| Formula | Space group | Method | Result |
|---|---|---|---|
| orthorhombic Sn6Fe2MnLu3 | Cmmm | DFT (PBE) | unit cell volume (Z = 4) 1015 Å³ |
| rhombohedral K7O12Cl | R-3 | r2SCAN meta-GGA | unit cell volume (hexagonal axes, 60 atoms) 1034 Å³ |
| rhombohedral Cu3Ni | R-3m | CHGNet 0.3.0 (machine-learned potential) | unit cell volume (hexagonal axes, Z = 3) 138.2 Å³ |
| orthorhombic GaNiLa2 | Amm2 | r2SCAN meta-GGA | unit cell volume 200.6 Å³; number of formula units Z 2 |
| rhombohedral OsSr3LiO6 | R-3c | r2SCAN meta-GGA | unit cell volume (hexagonal axes) 901.6 Å³; number of atoms in the cell 66 |
| half-Heusler MgLiP | F-43m | r2SCAN+rVV10 | unit cell volume (12 atoms) 213.0 Å³; volume per atom 17.75 Å³ |
| orthorhombic Mg5La2 | Ibam | r2SCAN meta-GGA | unit cell volume 799.1 Å³; number of atoms in the cell 28 |
| tetragonal TiBaN2 | P4/nmm | r2SCAN meta-GGA | unit cell volume 127.8 Å³; number of atoms in the cell 8 |
| triclinic Al2CdTe3Se | P1 | r2SCAN+rVV10 | unit cell volume (Z = 1) 214.2 Å³ |
| Ga2BiSb | P-4m2 | DFT-LDA | unit cell volume 118.6 Å³; number of atoms in the cell 4 |
| monoclinic HgCs2Se2 | C2/m | optPBE-vdW | unit cell volume (10 atoms) 444.8 Å³ |
| orthorhombic Zr4NO | Pmmm | r2SCAN meta-GGA | unit cell volume 193.0 Å³; number of atoms in the cell 12 |
| rhombohedral Ga4As3Sb | R3m | GFN1-xTB (tight binding) | unit cell volume (hexagonal axes) 607.4 Å³; number of formula units Z 3 |
| monoclinic Cs5F4Cl | C2/m | r2SCAN meta-GGA | unit cell volume (Z = 2) 599.8 Å³; volume per atom 29.99 Å³ |
| Pt8Bi | C2/m | HSE06 hybrid DFT | unit cell volume 289.2 Å³; number of formula units Z 2 |
| cubic PtMgTe | F-43m | r2SCAN meta-GGA | unit cell volume (12 atoms) 256.6 Å³ |
| monoclinic ZnCdBeTe2Se | C2 | DFT (PBEsol) | unit cell volume (24 atoms) 618.6 Å³ |
| orthorhombic Y4PoTe5 | Fdd2 | r2SCAN+rVV10 | unit cell volume (80 atoms) 2797 Å³; volume per atom 34.96 Å³ |
| Sc2PdS | Cmcm | r2SCAN+rVV10 | unit cell volume (16 atoms) 290.9 Å³ |
| tetragonal W2TiSi6 | I4/mmm | r2SCAN meta-GGA | unit cell volume (18 atoms) 244.4 Å³; volume per atom 13.58 Å³ |
| monoclinic Cu4PtCo3 | P2/m | DFT (PBEsol) | unit cell volume (8 atoms) 92.70 Å³ |
| tetragonal GaNi2Co | P4/mmm | SevenNet-l3i5 (machine-learned potential) | unit cell volume 45.88 Å³; number of formula units Z 1 |
| trigonal HoNdCs2O4 | P-3m1 | r2SCAN meta-GGA | unit cell volume (Z = 1) 153.7 Å³ |
| monoclinic Mo4CaBa5O18 | C2 | HSE06 hybrid DFT | unit cell volume 823.8 Å³; number of atoms in the cell 56 |
| rhombohedral Sr2Ba5 | R-3m | r2SCAN meta-GGA | unit cell volume (hexagonal axes) 1307 Å³; number of formula units Z 3 |
| NaInSnO4 | Pnma | r2SCAN+rVV10 | unit cell volume (28 atoms) 343.8 Å³ |
| orthorhombic FeSc3C4 | Immm | r2SCAN meta-GGA | unit cell volume 179.4 Å³; number of atoms in the cell 16 |
| rhombohedral GaIn3As4 | R3m | PET-OMAD-S (machine-learned potential) | unit cell volume (hexagonal axes) 645.7 Å³; number of formula units Z 3; volume per atom 26.90 Å³ |
| orthorhombic NbTa2NiN4 | Pnnm | r2SCAN meta-GGA | unit cell volume 164.6 Å³; number of atoms in the cell 16 |
| tetragonal Pb2NiCoZr2 | P-4m2 | optB88-vdW | unit cell volume 121.2 Å³; number of atoms in the cell 6; volume per atom 20.19 Å³ |
| orthorhombic ReCe3N6 | Cmc21 | r2SCAN meta-GGA | unit cell volume 615.2 Å³; number of atoms in the cell 40; volume per atom 15.38 Å³ |
| tetragonal CuNa2RbO2 | I4mm | r2SCAN meta-GGA | unit cell volume 206.6 Å³; number of atoms in the cell 12 |